First-principles data

formula & symmetry & case & theory & remark & maximum power factor divided by relaxation time at 300 K [×10¹⁰ W/(m K² s)] & maximum power factor divided by relaxation time at 600 K [×10¹⁰ W/(m K² s)] & maximum power factor divided by relaxation time at 900 K [×10¹⁰ W/(m K² s)] \\
\hline
orthorhombic PtSeSn & No. 29 & p-type conduction & r²SCAN+SOC & The undoped crystal's own electrons and holes change the coefficient by 10 μV/K or more up to 10¹⁹ per cm³ at 600 K and up to 10²⁰ at 900 K, and the second set's often at heavier doping and lower temperature too. Those values, of which some even have their sign reversed, hang on the gap, and on giving electrons and holes the same relaxation time. r2SCAN usually makes a gap too narrow. HSE06 gives these bands a gap of 0.67 eV & 26 & 58 & 77 \\